Simulation summary

## Rh2CoAl4 (space group P4/mmm), neutral aluminum vacancy, supercell of 28 atoms
LDA results
D(E) averaged from about 0.4 eV below to about 0.4 eV above EF: 0.420 states/eV per atom

## In4Ga3Te6Se (space group P-1)
HSE12s results
D(E) averaged from about 0.4 eV below to about 0.4 eV above EF: 0.397 states/eV per atom

## Pd2Te3 (space group P-3m1), neutral palladium vacancy (7-fold site), supercell of 30 atoms
r2SCAN results
D(E) averaged from about 0.4 eV below to about 0.4 eV above EF: 0.510 states/eV per atom

## rock-salt InP, scandium at the indium position, site fraction 1/16
HSE06 results
D(E) averaged from about 0.4 eV below to about 0.4 eV above EF: 0.379 states/eV per atom

## Ta2NiRh (space group P2/m), periodic 2/2 multilayer
PBEsol results
D(E) averaged from about 0.4 eV below to about 0.4 eV above EF: 0.940 states/eV per atom

## PtSi2 (space group Cmce), using the NiSi2 cell parameters
r2SCAN+SOC results
D(E) averaged from about 0.4 eV below to about 0.4 eV above EF: 0.205 states/eV per atom

## Cd3Sn3Bi2AsSb3 (space group Cm)
HISS results
D(E) averaged from about 0.4 eV below to about 0.4 eV above EF: 0.114 states/eV per atom
CdSnAsSb–CdSnBiSb mixing energy (R3m endmembers as reference): -2.347 meV atom⁻¹

## VTc (space group Pm-3m), Fe substituting for Tc, 1 in 16
r2SCAN results
D(E) averaged from about 0.4 eV below to about 0.4 eV above EF: 0.570 states/eV per atom

## Zr2NiSi3 (space group P63/mmc)
HISS results
D(E) averaged from about 0.4 eV below to about 0.4 eV above EF: 0.256 states/eV per atom

## Ti3AlO (space group Cmcm)
r2SCAN results
D(E) averaged from about 0.4 eV below to about 0.4 eV above EF: 0.592 states/eV per atom

## CaPd2Sn (space group Pna21)
LDA results
D(E) averaged from about 0.4 eV below to about 0.4 eV above EF: 0.461 states/eV per atom

## Zr2CuAsP (space group P3m1), periodic 4/4 multilayer
r2SCAN results
D(E) averaged from about 0.4 eV below to about 0.4 eV above EF: 0.440 states/eV per atom

## Ta5V3Mo4Os4 (space group P-43m)
PBEsol results
D(E) averaged from about 0.4 eV below to about 0.4 eV above EF: 0.455 states/eV per atom
Ta2MoOs–V2MoOs mixing energy (Fm-3m endmembers as reference): 41.46 meV atom⁻¹

## ordered Hf0.5Zr0.5Ag5 (space group I4/mmm)
HSE06 results
D(E) averaged from about 0.4 eV below to about 0.4 eV above EF: 0.459 states/eV per atom
ZrAg5–HfAg5 mixing energy (P4/mmm endmembers as reference): -0.733 meV atom⁻¹

## GdCoC (space group P42/mmc)
BEEF-vdW results
D(E) averaged from about 0.4 eV below to about 0.4 eV above EF: 0.727 states/eV per atom
near-EF spin polarization: 17.60 %
largest on-site spin moment: 6.780 μB

## W3Mo4 (space group I4/mmm), neutral molybdenum vacancy (site 1 of 2), supercell of 35 atoms
PBEsol results
D(E) averaged from about 0.4 eV below to about 0.4 eV above EF: 0.572 states/eV per atom

## MnPd6Bi (space group P4/mmm)
PBEsol results
D(E) averaged from about 0.4 eV below to about 0.4 eV above EF: 0.675 states/eV per atom
near-EF spin polarization: 10.28 %
largest on-site spin moment: 3.900 μB

## Ta4Cr7Mo (space group Cmm2), close dopant pair
HSE06 results
D(E) averaged from about 0.4 eV below to about 0.4 eV above EF: 0.621 states/eV per atom

## Ni2AuCuSn4 (space group P312)
HSE06 results
D(E) averaged from about 0.4 eV below to about 0.4 eV above EF: 0.323 states/eV per atom

## MgTiIrZn (space group F-43m)
SG4 results
D(E) averaged from about 0.4 eV below to about 0.4 eV above EF: 0.648 states/eV per atom

## Ti3VC2P2 (space group P-6m2), P-6m2 order with 15% unlike pairs
TM results
D(E) averaged from about 0.4 eV below to about 0.4 eV above EF: 0.435 states/eV per atom

## Ag2Au2Sn (space group Cm)
PBEsol+D3 results
D(E) averaged from about 0.4 eV below to about 0.4 eV above EF: 0.283 states/eV per atom

## W3ZrS7Te (space group P3m1)
HSE06+D3(BJ) results
remark: doubtful: the average over energy may be far from the value at the Fermi level itself, and can even change the other way
D(E) averaged from about 0.4 eV below to about 0.4 eV above EF: 0.105 states/eV per atom

## Ba2AlTe4 (space group P21/m), iodine at the tellurium position (site 1 of 3), site fraction 1/16
PBEsol results
remark: doubtful
D(E) averaged from about 0.4 eV below to about 0.4 eV above EF: 0.115 states/eV per atom